zinc antimonate (ZnSb2O6) in P42/mnm, no. 136 by DFT (r2SCAN) => frequency of the strongest IR mode 647 cm-1, band strength A of the most intense IR absorption 2005 km/mol, summed IR intensity ΣI_IR 6636 km/mol, highest LO frequency of the IR-active modes 790 cm-1
Sr6(BP4O16)(PO4) in I-4c2 by DFT (r2SCAN) => frequency of the strongest IR mode 1150 cm-1, band strength A of the most intense IR absorption 3516 km/mol, summed IR intensity ΣI_IR 20142 km/mol, highest LO frequency of the IR-active modes 1219 cm-1
pyrochlore gadolinium titanate by DFT-PBEsol => frequency of the strongest IR mode 159 cm-1, band strength A of the most intense IR absorption 4931 km/mol, summed IR intensity ΣI_IR 19823 km/mol, highest LO frequency of the IR-active modes 687 cm-1
MoO(PO4) in Pnma, no. 62 by r2SCAN+U and HSE06 => frequency of the strongest IR mode 986 cm-1, band strength A of the most intense IR absorption 2489 km/mol, summed IR intensity ΣI_IR 8793 km/mol, highest LO frequency of the IR-active modes 1189 cm-1